Calculated properties

compound & space group & functional & result \\
\hline
SrCaAl2 & Amm2 & DFT (r2SCAN) & quadrupole coupling size (Ca) 0.073 MHz; highest NQR line (Ca) 0.015 MHz \\
ordered MgIn₂.₅Ga₀.₅ & Cmcm & DFT (r2SCAN) & quadrupole coupling size (Ga) 19.4 MHz; highest NQR line (Ga) 10.2 MHz \\
Ag₂GeMgSr & Imm2 & DFT (r2SCAN) & quadrupole coupling size (Mg) 3.58 MHz; highest NQR line (Mg) 1.02 MHz; field gradient Vzz (Ge) -9.09 ×10²¹ V/m²; field gradient's asymmetry (Ge) 0.89; quadrupole coupling size (Ge) 43.1 MHz; highest NQR line (Ge) 6.69 MHz \\
BiHfPZr & P-3m1 & DFT (r2SCAN) & quadrupole coupling size (Zr) 4.46 MHz; highest NQR line (Zr) 1.34 MHz; field gradient Vzz (Bi) -14.2 ×10²¹ V/m²; field gradient's asymmetry (Bi) 0.00; quadrupole coupling size (Bi) 145 MHz; highest NQR line (Bi) 24.1 MHz \\
O₃TiV & R3c & r²SCAN+U & quadrupole coupling size (V) 1.60 MHz; highest NQR line (V) 0.344 MHz; field gradient Vzz (O) -2.72 ×10²¹ V/m²; field gradient's asymmetry (O) 0.18; quadrupole coupling size (O) 1.68 MHz; highest NQR line (O) 0.502 MHz \\
Cl₆CrMnSn & Cc & r²SCAN+U+rVV10 & quadrupole coupling size (Cr) 25.0 MHz; highest NQR line (Cr) 12.5 MHz; field gradient Vzz (Sn) 4.35 ×10²¹ V/m²; field gradient's asymmetry (Sn) 0.69 \\
CaInRh & P-62m & DFT (r2SCAN) & quadrupole coupling size (In) 39.9 MHz; highest NQR line (In) 6.61 MHz \\
Cl₅K₂LiSr & Cmc2₁ & r²SCAN+rVV10 & quadrupole coupling size (Sr) 13.2 MHz; highest NQR line (Sr) 2.10 MHz \\
Ge₂PdZr₂ & P4/mbm & DFT (r2SCAN) & quadrupole coupling size (Pd) 81.2 MHz; highest NQR line (Pd) 24.4 MHz; field gradient Vzz (Ge) -7.86 ×10²¹ V/m²; field gradient's asymmetry (Ge) 0.64; quadrupole coupling size (Ge) 37.3 MHz; highest NQR line (Ge) 6.00 MHz \\
Al₄CrZr & Pmma & DFT (r2SCAN) & quadrupole coupling size (Cr) 1.31 MHz; highest NQR line (Cr) 0.697 MHz \\
AlAuSc & P-62m & DFT (r2SCAN) & quadrupole coupling size (Al) 3.03 MHz; highest NQR line (Al) 0.875 MHz \\
GaNiYb & Pnma & DFT (r2SCAN) & quadrupole coupling size (Ga) 16.3 MHz; highest NQR line (Ga) 8.79 MHz \\